DFT results

Calculations on CoHfSi2Zr(100) surface in No. 119 (3.8 Å slab) with PBEsol+DMFT yield an electronic heat capacity coefficient γ of 16.750 mJ/(mol K²).